PBEsol+DMFT at 600 K with a fixed double counting gives Nb6W5Rh (space group Immm) (double counting: fixed, kelvin: 600) a magnetic ions' share of the states at the poorer edge of the gap by DMFT, taken as 0 if there is no gap or a wide band sets it of 0.00 %.
r2SCAN gives Ca2RhPtP2 (space group Pmc21) a states at the Fermi level of 0.67 per eV per atom.
r2SCAN+rVV10 predicts that C7H7CuNO6 (space group C2/c) has a magnetisation of 0.059 T.
r2SCAN gives the (100) surface of Nb2NiP (space group P21/m) (ending in NiP over 2 Nb) an outer atoms move out from slab middle (Ni) of -0.16 Å and an outer atoms move out from slab middle (P) of -0.08 Å.